DFT results

Crystal & Space group & System & Theory & Remark & Result \\
\hline
Sr$_4$SbAsO & I4mm & strontium-site nickel (NiSr), site 4b at 0 0.5 0.16 & HSE06 & - & (0/-) defect level above the top of the valence band 0.37 eV; (0/-) defect level below the bottom of the conduction band 1.37 eV \\
GeSeS & P21/c & interstitial Se & r²SCAN+rVV10 with HSE06 band edges & - & (+/0) defect level above the top of the valence band 0.49 eV; (+/0) defect level below the bottom of the conduction band 2.12 eV \\
TlLaGeSe$_4$ & Pbca & germanium-site vanadium & HSE06 & - & (+/0) defect level above the top of the valence band 0.56 eV; (+/0) defect level below the bottom of the conduction band 1.43 eV; (0/-) defect level above the top of the valence band 0.96 eV; (0/-) defect level below the bottom of the conduction band 1.03 eV \\
Ca$_3$SbBO$_3$ & P6$_3$/mmc & antimony-site tellurium (TeSb) & r²SCAN with HSE06 band edges & - & (+/0) defect level above the top of the valence band 2.62 eV \\
MgCd2ZnO4 & Imma & In on Cd's site, site 4a at 0 0 0 & r²SCAN with HSE06 band edges & further charges may be stable; Its formation energy is below zero at every Fermi level, so either the crystal takes up this defect in bulk, or a competing phase that would limit it isn't listed & (+/0) defect level above the top of the valence band 1.92 eV; (+/0) defect level below the bottom of the conduction band 0.01 eV \\
Ba$_2$TeSe$_2$ & I4/mmm & interstitial hydrogen (H$_{\mathrm{i}}$) & DD-RSH-CAM & - & (+/0) defect level above the top of the valence band 1.53 eV; (+/0) defect level below the bottom of the conduction band 0.73 eV; (0/-) defect level above the top of the valence band 1.54 eV; (0/-) defect level below the bottom of the conduction band 0.72 eV \\
AgCuCdSiTe4 & I-4 & Si vacancy & HSE06 & - & (2-/3-) defect level above the top of the valence band 1.11 eV; (2-/3-) defect level below the bottom of the conduction band 0.05 eV \\
MgSnP2 & I-42d & Mg on Sn's site & HSE06 & further charges may be stable & (-/2-) defect level above the top of the valence band 0.62 eV; (-/2-) defect level below the bottom of the conduction band 1.47 eV \\
anti-K2NiF4-type Ca$_4$Sb$_2$O & - & antimony vacancy defect (VSb) & HSE06 & further charges may be stable & (2+/+) defect level above the top of the valence band 0.65 eV; (2+/+) defect level below the bottom of the conduction band 0.89 eV; (+/0) defect level above the top of the valence band 1.54 eV; (+/0) defect level below the bottom of the conduction band 0.00 eV \\
CuAu-I In$_{0.5}$Al$_{0.5}$As & - & antisite arsenic on the aluminum sublattice (AsAl) & r²SCAN+rVV10 with HSE06 band edges & - & (2+/+) defect level above the top of the valence band 0.24 eV; (2+/+) defect level below the bottom of the conduction band 1.28 eV; (+/0) defect level above the top of the valence band 0.68 eV; (+/0) defect level below the bottom of the conduction band 0.85 eV \\
SrSb2F12 & P-1 & Sb on Sr's site & r²SCAN+rVV10 with HSE06 band edges & further charges may be stable & (3+/+) defect level above the top of the valence band 1.82 eV; (3+/+) defect level below the bottom of the conduction band 5.42 eV \\
calcium selenogallate (CaGa$_2$Se$_4$) & Fddd & calcium-site lanthanum (LaCa), site 8a at 0.12 0.12 0.12 & r²SCAN with HSE06 band edges & further charges may be stable & (+/-) defect level above the top of the valence band 2.64 eV; (+/-) defect level below the bottom of the conduction band 0.39 eV \\
melt-quenched amorphous Si$_4$N$_2$O$_5$ & - & silicon-site tellurium (TeSi), mean over sites & HSE06 & this method failed its lab check in oxides; a learned potential made the glass; HSE06 spreads holes too much in silica; the carrier often lies away from the defect & (+/0) defect level above the top of the valence band 0.56 eV; (+/0) defect level below the bottom of the conduction band 4.89 eV \\
lithium metaborate (LiBO$_2$) & I$\bar{4}$2d & oxygen vacancy defect (VO) & r²SCAN with HSE06 band edges & further charges may be stable & (2+/0) defect level above the top of the valence band 4.28 eV; (2+/0) defect level below the bottom of the conduction band 4.93 eV \\
SrSc$_2$S$_4$ & Pnma & scandium-site manganese (MnSc), site 4c at 0.08 0.25 0.9 & r²SCAN with HSE06 band edges & - & (+/0) defect level above the top of the valence band 0.75 eV; (+/0) defect level below the bottom of the conduction band 1.58 eV; (0/-) defect level above the top of the valence band 1.06 eV; (0/-) defect level below the bottom of the conduction band 1.27 eV \\
CuMg$_2$InS$_4$ & I$\bar{4}$2m & sulfur-site fluorine (FS) & HSE06 & - & (+/0) defect level above the top of the valence band 1.58 eV; (+/0) defect level below the bottom of the conduction band 0.83 eV; (0/-) defect level above the top of the valence band 1.82 eV; (0/-) defect level below the bottom of the conduction band 0.58 eV \\